{"formula": "Ba5Au5Zn2", "sg": "C2/m", "xc": "r²SCAN", "Bader volume averaged over Ba sites [Å3]": 28.9, "Bader volume averaged over Au sites [Å3]": 36.9, "Bader volume averaged over Zn sites [Å3]": 21.2}
{"formula": "Ti11Co4In9", "sg": "Cmmm", "xc": "r²SCAN", "Bader volume averaged over Ti sites [Å3]": 12.2, "Bader volume averaged over Co sites [Å3]": 17.7, "Bader volume averaged over In sites [Å3]": 23.1}
{"formula": "HfMnZn11", "sg": "C2/m", "xc": "r²SCAN", "Bader volume averaged over Hf sites [Å3]": 16.7, "Bader volume averaged over Mn sites [Å3]": 12.7, "Bader volume averaged over Zn sites [Å3]": 14.6}
{"formula": "NaBaLaCl6", "sg": "P-31c", "xc": "r2SCAN+rVV10", "Bader volume averaged over Na sites [Å3]": 9.0, "Bader volume averaged over Ba sites [Å3]": 28.3, "Bader volume averaged over La sites [Å3]": 20.8, "Bader volume averaged over Cl sites [Å3]": 37.4}
{"formula": "KTm2Cu3Se5", "sg": "Cmcm", "xc": "r²SCAN", "Bader volume averaged over K sites [Å3]": 20.8, "Bader volume averaged over Tm sites [Å3]": 14.7, "Bader volume averaged over Cu sites [Å3]": 14.6, "Bader volume averaged over Se sites [Å3]": 29.8}
{"formula": "Rh4Pt3Sn", "sg": "C2/m", "xc": "r²SCAN", "Bader volume averaged over Rh sites [Å3]": 14.3, "Bader volume averaged over Pt sites [Å3]": 16.3, "Bader volume averaged over Sn sites [Å3]": 13.7}
{"formula": "Ba5Sn2Sb6", "sg": "Pbam", "xc": "r2SCAN+rVV10", "Bader volume averaged over Ba sites [Å3]": 29.9, "Bader volume averaged over Sn sites [Å3]": 30.4, "Bader volume averaged over Sb sites [Å3]": 48.3}
{"formula": "C14H10N2O5", "sg": "P21", "xc": "r2SCAN+rVV10", "Bader volume averaged over C sites [Å3]": 9.7, "Bader volume averaged over H sites [Å3]": 5.4, "Bader volume averaged over O sites [Å3]": 16.5, "Bader volume averaged over N sites [Å3]": 9.9}
{"formula": "Al2Sn(BO3)2F2", "sg": "I41/amd", "xc": "r²SCAN", "Bader volume averaged over Al sites [Å3]": 3.1, "Bader volume averaged over Sn sites [Å3]": 29.6, "Bader volume averaged over B sites [Å3]": 1.6, "Bader volume averaged over O sites [Å3]": 14.5, "Bader volume averaged over F sites [Å3]": 14.4}
{"formula": "Y6Au2Al", "sg": "Immm", "xc": "r²SCAN", "Bader volume averaged over Y sites [Å3]": 22.1, "Bader volume averaged over Au sites [Å3]": 35.0, "Bader volume averaged over Al sites [Å3]": 43.5}
{"formula": "Tl3AcOs2O9", "sg": "P-3m1", "xc": "r²SCAN", "Bader volume averaged over Tl sites [Å3]": 23.7, "Bader volume averaged over Ac sites [Å3]": 20.8, "Bader volume averaged over Os sites [Å3]": 10.1, "Bader volume averaged over O sites [Å3]": 12.4}
{"formula": "AgAuZn5", "sg": "P4/mmm", "xc": "r²SCAN", "Bader volume averaged over Ag sites [Å3]": 18.4, "Bader volume averaged over Au sites [Å3]": 23.7, "Bader volume averaged over Zn sites [Å3]": 14.1}
{"formula": "Sm2Co15Ga2", "sg": "R-3m", "xc": "r²SCAN", "Bader volume averaged over Sm sites [Å3]": 16.6, "Bader volume averaged over Co sites [Å3]": 12.6, "Bader volume averaged over Ga sites [Å3]": 12.8}
{"formula": "CuAg2Au", "sg": "P4/nmm", "xc": "r²SCAN", "Bader volume averaged over Cu sites [Å3]": 11.6, "Bader volume averaged over Ag sites [Å3]": 16.3, "Bader volume averaged over Au sites [Å3]": 19.5}
{"formula": "Ba2Ca3Pd4", "sg": "P21/c", "xc": "r²SCAN", "Bader volume averaged over Ba sites [Å3]": 28.8, "Bader volume averaged over Ca sites [Å3]": 15.4, "Bader volume averaged over Pd sites [Å3]": 35.6}
{"formula": "Cs2CdPH", "sg": "P21/m", "xc": "r2SCAN+rVV10", "Bader volume averaged over Cs sites [Å3]": 40.3, "Bader volume averaged over Cd sites [Å3]": 25.4, "Bader volume averaged over P sites [Å3]": 39.7, "Bader volume averaged over H sites [Å3]": 13.6}